- Ti/ZnTe(001) interface: r²SCAN with HSE06 band edges (remark: this method failed a lab check: a barrier's change between two contacts on one III–V crystal; this method failed a lab check: a barrier's change between two nitrides or other such compounds on Si or Ge) electron injection barrier 1.13 eV, hole injection barrier 0.83 eV
- film of C(0001) (P6₃/mmc) on MoTe₂(0001) (P6₃/mmc): r²SCAN+rVV10 with HSE06 band edges (remark: this method failed a lab check: a barrier's change between two metals on one substrate) electron injection barrier 0.629 eV, hole injection barrier 0.580 eV
- LaZn on 3C-SiC(110): r²SCAN with HSE06 band edges (remark: this method failed its lab check) electron injection barrier 0.59 eV, hole injection barrier 1.64 eV
- Lu₃Si₅/InAs(110) interface: r²SCAN with HSE06 band edges (remark: this method failed a lab check: a barrier's change between two contacts on one III–V crystal; this method failed a lab check: a barrier's change between two nitrides or other such compounds on Si or Ge) electron injection barrier -0.71 eV, hole injection barrier 0.95 eV
- ML MoSe₂ contacted by Ru(101̄0): r²SCAN+rVV10 with HSE06 band edges (remark: this method failed a lab check: a barrier's change between two contacts, against spectra) electron injection barrier 0.831 eV, hole injection barrier 0.974 eV
- Pm-3m HfIr3(111) on R-3m KLaTe2(01-12), fit 2: r²SCAN+rVV10 with HSE06 band edges (remark: this method failed a lab check: a barrier's change between two metals on one substrate) electron injection barrier 1.15 eV, hole injection barrier 0.807 eV
- film of W(110) (Im3̄m) on GaP(110) (F4̄3m): r²SCAN+rVV10 with HSE06 band edges (remark: this method failed a lab check: a barrier's change between two metals on one substrate) electron injection barrier 0.86 eV, hole injection barrier 1.35 eV
- amorphous Zn0.9Ta0.1O1.15 on 4H-SiC: r²SCAN with hybrid band edges (remark: a learned potential made the glass; this method failed a lab check: barrier for electrons) conduction band offset (barrier for electrons) -1.227 eV